Compound  Space group  Method  Remark  Result
TcMgSr2O6  Fm-3m  r2SCAN  -  magnetisation 0.096 T; spin polarisation at Fermi level 100 %
trigonal Ta2N(0001)/cubic Cu(111), coincidence cell 2  -  r2SCAN+rVV10  -  work of separation 4.40 J/m²; shortest distance across 2.48 Å; contact potential 0.0113 eV
Li8OsO6  P-1  r2SCAN  -  cohesive energy with spin-orbit coupling 4.33 eV/atom
Rh3MgB2  P6/mmm  r2SCAN  -  resistivity times mean free path along worst axis 21.2 ×10⁻¹⁶ Ω m²
SrCo2Ga  R-3m  r2SCAN  -  quadrupole coupling size (Co) 21.8 MHz; highest NQR line (Co) 4.67 MHz; field gradient Vzz (Ga) 14.6 ×10²¹ V/m²; field gradient's asymmetry (Ga) 0.00; quadrupole coupling size (Ga) 60.5 MHz; highest NQR line (Ga) 30.3 MHz
BeLi2F4  I-42m  TASK  -  mean electron effective mass 0.84 electron masses
AlScCaSiO6  C2  r2SCAN  -  mean Bader charge (Ca) 1.63 e; mean Bader charge (Sc) 2.13 e; mean Bader charge (Al) 2.57 e; mean Bader charge (Si) 3.32 e; mean Bader charge (O) -1.61 e
Pm-3m YZn(110) on I41/amd ThSiO4(110)  -  r2SCAN+rVV10  this method failed a lab check: work of separation  work of separation 1.52 J/m²
CH3ON5  Cc  r2SCAN+rVV10  -  energy above hull 419 meV/atom; cohesive energy 4.16 eV/atom; density 1.80 g/cm³
NaBiWMoO8  I-4  r2SCAN  -  formation energy -2.10 eV per atom
CuSrH3  Cmc21  r2SCAN  -  formation energy -0.42 eV per atom
zirconium pyroarsenate  P21/c  r2SCAN  -  bulk modulus 16 GPa